Calculated properties

We ran HSE06+D3(BJ) on rhombohedral ordered Bi$_{2}$S$_{0.5}$Se$_{1.5}$Te in R3m and found that its volume of the conventional unit cell (hexagonal axes) is 852.1 Å³ and its number of atoms in the cell is 30.